| Formula | Space group | Theory | Cell volume (24 atoms) [Å³] | Volume per atom [Å³] |
|---|---|---|---|---|
| ZrSe$_5$ | Cmcm, orthorhombic | optB86b-vdW | 628.1 | 26.17 |